We ran r2SCAN on MgP6Sc5 (No. 12) and found that its interband ε2 (3 eV) is 11 and its interband ε2 (5 eV) is 9.3.
We ran r2SCAN on BaPt2Al5 (Immm) and found that its interband ε2 (0.5 eV) is 29, its interband ε2 (0.75 eV) is 30, its interband ε2 (1 eV) is 32, its interband ε2 (1.25 eV) is 30, its interband ε2 (1.5 eV) is 23 and its interband ε2 (2 eV) is 15.